DFT results

## Fe3V(PO4)4 [Pm]
HSE06 results
size of the largest magnetic moment inside any iron atomic sphere: 4.01 μB
size of the largest magnetic moment inside any vanadium atomic sphere: 1.50 μB

## olivine-type CaYGaO4 [Pnma], (1 0 0) surface, O-terminated, with 2 Ca beneath, from the bulk band edges
r2SCAN results
VBM depth below vacuum: 5.58 eV